First-principles data

Ta2Sn [P63/mmc] by LDA (VWN) → DOS within ~0.2 eV of E$_F$ 0.812 states/eV per atom
(0001)-oriented Ta$_3$Te$_4$ surface [P6$_3$/m, No. 176], thickness t = 3.6 Å by r2SCAN meta-GGA → DOS within ~0.2 eV of E$_F$ 0.628 states/eV per atom
Pt$_3$Ni$_4$Cu [I4/mmm, No. 139], at 15 GPa by rMS-RPBEl → DOS within ~0.2 eV of E$_F$ 1.194 states/eV per atom, spin polarisation near the Fermi level -54.76 %, largest atomic spin magnetic moment 0.705 Bohr magnetons
TiTa$_2$Ge$_6$ [C222, No. 21], +2.4% [001] uniaxial strain, lateral dimensions fixed by BEEF-vdW → DOS within ~0.2 eV of E$_F$ 0.308 states/eV per atom, uniaxial tensile stress (negative in compression) 7.719 GPa
Ga$_2$AlNSb$_2$ [P3m1, No. 156] by optB88-vdW → DOS within ~0.2 eV of E$_F$ 0.233 states/eV per atom
(101)-oriented Zr$_2$Ir surface [I4/mcm, No. 140], thickness t = 8.5 Å by DFT (PBEsol) → DOS within ~0.2 eV of E$_F$ 1.098 states/eV per atom
V$_4$ZnAlC$_2$ [P$\bar{6}$m2, No. 187], with the lattice vectors of V$_4$AuAlC$_2$ by r2SCAN meta-GGA → DOS within ~0.2 eV of E$_F$ 0.596 states/eV per atom
Nb$_2$RuMo$_4$ [R3m, No. 160] by optB86b-vdW → DOS within ~0.2 eV of E$_F$ 0.775 states/eV per atom